Simulation summary

Within r²SCAN, of the electrons alone, at long wavelengths, PbSnGe2Te4 (R3m) is found to have a birefringence of 0.345 and a refractive index of 5.900.
a (010)-oriented orthorhombic UReB4 surface (Cmmm) (9.3 Å thick) was studied in r²SCAN, where its work function equals 3.1 eV.
orthorhombic HfZrOsPdSb2 (Pmm2) was studied in r²SCAN, where its magnetic moment equals 0.0 μB per atom.
orthorhombic TaIr2 (Pnma) was studied in r²SCAN, where its energy above competing phases equals 44 meV/atom and its states at Fermi level equals 0.48 per eV per atom.
trigonal La3MnGa5O14 (P321) was studied in r²SCAN+U, where its highest phonon frequency equals 770 cm-1, its mean phonon frequency equals 352 cm-1, its Debye temperature of the mean phonon frequency equals 675 K, its widest phonon gap equals 29 cm-1, its zero point energy equals 65.5 meV/atom and its isochoric specific heat at 298 K equals 0.421 J/(g K).
tetragonal PdCuZn (I4mm) (with the lattice vectors of PdAuZn) was studied in PBEsol+DMFT, where its largest lasting moment of a d shell in the paramagnet equals 0.010 μB, its largest instantaneous moment of a d shell equals 0.540 μB and its mass enhancement of the quasiparticles equals 1.006.
W4Ni2C (Fd-3m) was studied in r²SCAN, where its vibrational free energy (50 K) equals 44 meV/atom, its vibrational free energy (100 K) equals 41 meV/atom, its vibrational free energy (200 K) equals 26 meV/atom, its vibrational free energy (298 K) equals 1 meV/atom, its vibrational free energy (600 K) equals -116 meV/atom and its vibrational free energy (1000 K) equals -329 meV/atom.
AgAlO2 (Pna21) was studied in r²SCAN, where its elastic constant (C44) equals 37.4 GPa, its elastic constant (C55) equals 24.5 GPa and its elastic constant (C66) equals 31.0 GPa.
melt-quenched amorphous B0.53Ca0.2Si0.18Al0.09O1.49 was studied in r²SCAN+rVV10 (remark: a learned potential made the glass), where its electronic dielectric constant equals 2.47 and its static dielectric constant equals 5.97.
triclinic C20H26FNO2 (P1) was studied in r²SCAN+rVV10, where its field gradient Vzz (N) equals -8.79 ×10²¹ V/m², its field gradient's asymmetry (N) equals 0.17, its quadrupole coupling size (N) equals 4.35 MHz, its highest NQR line (N) equals 3.44 MHz, its field gradient Vzz (F) equals 30.4 ×10²¹ V/m² and its field gradient's asymmetry (F) equals 0.03.
A neutral niobium-site vacancy (VNb) in trigonal Mg3Nb6O11 (P-3m1) (Nb-rich) was studied in r²SCAN, where its formation energy equals 3.7 eV.
Within GGA-PBEsol, a (001)-oriented tetragonal NiBi2O6 surface (P42/mnm) (19.5 Å thick) is found to have a work function of 5.3 eV.
Within r²SCAN+U, trirutile-type NiTa2O6 is found to have a rms displacement along one axis at 0 K (Ni) of 0.039 Å, a rms displacement along one axis at 0 K (Ta) of 0.030 Å and a rms displacement along one axis at 0 K (O) of 0.053 Å.
C2H6F3NOSi (P21/c) was studied in r²SCAN+rVV10 shifted to the HSE06 gap, where its refractive index at long wavelengths equals 1.47, its electronic permittivity equals 2.15, its refractive index at 589 nm equals 1.48, its birefringence at long wavelengths equals 0.063, its birefringence at 589 nm equals 0.066 and its Abbe number equals 83.
monoclinic K6H2ClF3 (C2/m) was studied in HSE, where its calculated band gap equals 4.8 eV.
orthorhombic Au3InSn (Pmmn) was studied in r²SCAN, where its field gradient Vzz (In) equals -8.24 ×10²¹ V/m², its field gradient's asymmetry (In) equals 0.04, its quadrupole coupling size (In) equals 154 MHz, its highest NQR line (In) equals 25.6 MHz, its field gradient Vzz (Sn) equals -9.24 ×10²¹ V/m² and its field gradient's asymmetry (Sn) equals 0.43.
Within r²SCAN, trigonal CsTmMo2O8 (P-3m1) (remark: 4f levels left out) is found to have an energy above hull of 14 meV/atom and a density of 4.11 g/cm³.
SrSiTeO6 (P312) was studied in r²SCAN, where its elastic constant (C11) equals 292 GPa, its elastic constant (C12) equals 116 GPa, its elastic constant (C13) equals 57.2 GPa, its elastic constant (C33) equals 145 GPa, its elastic constant (C44) equals 48.0 GPa and its elastic constant (C15) equals -22.0 GPa.
Within HSE, SrMg2PtPb (I4mm) is found to have a bulk modulus of 50 GPa.
Within r²SCAN, trigonal KIrTe2 (P-3m1) is found to have a static dielectric constant of 12.
orthorhombic Y6GaS4 (Cmcm) was studied in r²SCAN, where its electrons outside the atoms per formula unit equals 0.16.
monoclinic La6Ge2SbTe3 (C2/m) was studied in r²SCAN+rVV10, where its field gradient Vzz (Ge) equals 1.10 ×10²¹ V/m², its field gradient's asymmetry (Ge) equals 0.04, its quadrupole coupling size (Ge) equals 5.22 MHz, its highest NQR line (Ge) equals 0.870 MHz, its field gradient Vzz (Sb) equals 2.29 ×10²¹ V/m² and its field gradient's asymmetry (Sb) equals 0.29.
Within r²SCAN, orthorhombic La2ZnAl (Pmm2) is found to have a field gradient Vzz (Zn) of 1.54 ×10²¹ V/m², a field gradient's asymmetry (Zn) of 0.09, a quadrupole coupling size (Zn) of 4.56 MHz, a highest NQR line (Zn) of 1.36 MHz, a field gradient Vzz (Al) of 1.16 ×10²¹ V/m² and a field gradient's asymmetry (Al) of 0.32.
Pt2Al3Si (R3m) was studied in r²SCAN, where its bulk modulus equals 152 GPa.
Within rVV10, tetragonal Hf3S2 (I4/mmm) (remark: without LO-TO splitting) is found to have a highest zone-center phonon of 287 cm⁻¹.
monoclinic HfZrTaSe6 (Cm) (with the lattice vectors of HfZrTaS6) was studied in HISS, where its calculated band gap equals 0.0 eV.
monoclinic AgAl5 (C2/m) was studied in r²SCAN+rVV10, where its volume equals 16 Å³ per atom.
Within r²SCAN, monoclinic Ag3AuSn6 (P21/c) is found to have a plasma frequency of 4.68 eV, a rms Fermi velocity of 6.68 ×10⁵ m/s, a resistivity times mean free path of 16.1 ×10⁻¹⁶ Ω m², a lowest plasma frequency of 4.48 eV, a highest plasma frequency of 4.94 eV and a resistivity times mean free path along best axis of 14.2 ×10⁻¹⁶ Ω m².
orthorhombic Sr2MgBiSb (Cmc21) (temperature: 300 K) was studied in r²SCAN+rVV10, where its frequency below which heat is carried in 100 nm grains (50%) equals 41 cm-1 and its frequency below which heat is carried in 100 nm grains (90%) equals 92 cm-1.
Within GFN1-xTB (tight binding), an aluminum-for-silicon substitution (AlSi) (site 1 of 2) in trigonal Ge3Si2C (P3m1) (1-in-18 replacement) is found to have a density of states within about 0.4 eV of the Fermi level of 0.144 states/eV per atom.
Within HSE12s, tetragonal Ba8Bi5Se (I-4) is found to have a density of states within about 0.4 eV of the Fermi level of 0.613 states/eV per atom.
Cu2ZnSiSe4 (Pmn21) was studied in HSE, where its magnetic moment equals 0.0 μB per atom.